Computed values

ordered Hf0.5Zr0.5O2 (Pc), Zr monovacancy, atomically ordered alloy by PBE0 (remark: v_Zr can rearrange into a lower defect) -> ε(2-/4-) − E_v 2.32 eV
SnO (Pbcm) by r2SCAN+rVV10 (remark: has imaginary modes; without LO-TO splitting) -> highest optical phonon frequency at Γ 486 cm⁻¹
K5MnZrNbO5F6 (P-42_1m) by PBEsol+U, of the electrons alone, at long wavelengths -> birefringence Δn 0.242, optical refractive index 1.772
orthorhombic MoO3(100)/cubic HfO2(110) by r2SCAN+rVV10 -> ideal work of separation (W_sep) 0.77 J/m2, minimum interfacial distance 2.21 angstrom, interfacial dipole energy 1.05 eV
Hf2TeS6 (C2/m), Ni atom occupying a Hf lattice site, in the growth regime where the defect forms most readily by r2SCAN+rVV10 with HSE06 band edges -> E_form at the VBM (q = +1) 1.65 eV, E_form at the VBM (q = 0) 1.49 eV, E_form at the VBM (q = -1) 2.01 eV, E_form at the VBM (q = -2) 2.78 eV
Rb2Cd(SeO3)2 (R-3m), Pm atom occupying a Cd lattice site by r2SCAN with HSE06 band edges -> number of unpaired spins in the +1 charge state (4f electrons not counted) 0.00, number of unpaired spins in the 0 charge state (4f electrons not counted) 1, number of unpaired spins in the -1 charge state (4f electrons not counted) 0.00
barium strontium tin chloride (BaSr2SnCl8) (Pmmm) by r2SCAN -> r2SCAN band gap without spin-orbit coupling 4.08 eV
bismuth magnesium oxide (BiMgO3) (Pnma) by r2SCAN -> mean Bader charge on bismuth atoms 2.17 e, mean Bader charge on magnesium atoms 1.76 e, mean Bader charge on oxygen atoms -1.31 e
SrBiSbO6 (P-31c) by r2SCAN -> B_0 92 GPa
CaCu3(P2O7)2 (P2_1/c) by r2SCAN -> P–O nearest-neighbor distance 1.51 angstrom, Cu–O nearest-neighbor distance 1.94 angstrom, Ca–O nearest-neighbor distance 2.36 angstrom
Mg3V2O8 (R-3m), (0001) surface, 9.1 Å film by r2SCAN -> surface EA 5.6 eV
strontium vanadium oxide (Sr3V2O6) (P-1) by r2SCAN+U -> second-order elastic constant C11 174 GPa, second-order elastic constant C12 110 GPa, second-order elastic constant C13 82.2 GPa, second-order elastic constant C22 156 GPa, second-order elastic constant C23 104 GPa, second-order elastic constant C33 175 GPa
Yb2CoRuO6 (P-1) by r2SCAN+U -> resistivity–mean free path product along the worst axis 180 ×10⁻¹⁶ Ω m², transport spin polarization P_t -100 %
Y3Au2In intermetallic (P4/mmm) by r2SCAN -> electronic DOS at the Fermi energy 0.60 per eV per atom
Y4CS3 (Cmmm) by r2SCAN -> reflectance at 450 nm 21 %, reflectance at 550 nm 21 %, reflectance at 633 nm 18 %, reflectance at 650 nm 22 %
Ba2Pt4Ga3Sn intermetallic (P-4m2) by r2SCAN -> average Bader volume of Ba 24.1 Å^3, average Bader volume of Pt 25.8 Å^3, average Bader volume of Ga 15.4 Å^3, average Bader volume of Sn 20.3 Å^3
CaNp(PO4)2 (C2) by r2SCAN -> conduction-band density-of-states effective mass 16 m0, conduction band effective density of states N_c at 300 K 1.7e+21 cm^-3, separation between the lowest conduction band and the next one of the same spin 0.15 eV, spin splitting between the conduction band edges 0.89 eV, effective mass of a hole (m*_h) 15 m0, valence band DOS mass 12 m0
KMgSbTe3 (P21/m) by DD-r2SCANH with spin-orbit coupling -> calculated bandgap 1.5 eV
C3H3F3NNaO3S (Pnma) by r2SCAN+rVV10 -> m_h* along c 3.1 m0, hole effective mass along the b axis 11 m0
ScNb2Al4 (I4/mmm) by r2SCAN -> G-modulus 83.8 GPa, Young's modulus E 205 GPa, negative ratio of transverse to axial strain 0.22, mass density 4.51 g/cc, bulk modulus 124 GPa, A_U 0.29
yttrium copper gold germanide (Y2CuAuGe2) (P3m1) by r2SCAN -> Im ε_inter at ħω = 0.5 eV 12, Im ε_inter at ħω = 0.75 eV 12, Im ε_inter at ħω = 1 eV 11, Im ε_inter at ħω = 1.25 eV 13, Im ε_inter at ħω = 1.5 eV 21, Im ε_inter at ħω = 2 eV 41
uranium hafnium sulfide (UHfS4) (Imma) by r2SCAN+rVV10 -> absolute value of the spin moment μ_S at the U site (SOC included) 1.75 Bohr magnetons, total spin magnetic moment with spin-orbit coupling 1.90 μB per formula unit
Sn4Pb2STe5 (P3m1), -1.5% uniaxial deformation along [11-20] by mBEEF -> total energy per atom referenced to zero strain -2.495 meV atom⁻¹, σ_uniaxial (tensile > 0) -0.692 GPa
Y2PdSn2 intermetallic (C2/m) by r2SCAN -> total spin magnetic moment with spin-orbit coupling 0.54 μB per formula unit